Formula	Space group	Functional	Result
triclinic Ca12Gd5ZrTiTa5O36	#2	r²SCAN	unit cell volume (Z = 1) 786.0 Å³; volume per atom 13.10 Å³
cubic KScPtSn	#216	r²SCAN	unit cell volume 329.6 Å³; number of formula units Z 4
rhombohedral CdInPSe	#160	r2SCAN+D3(BJ)-ATM	unit cell volume (hexagonal axes) 322.3 Å³; number of atoms in the cell 12; volume per atom 26.86 Å³
trigonal Ca5V4NiO15	#164	PBE+U	unit cell volume 290.0 Å³; number of formula units Z 1